Computed values

AlAuO2 [P4/mmm] by r2SCAN+D3(BJ) → cell volume V (Z = 1) 49.66 Å³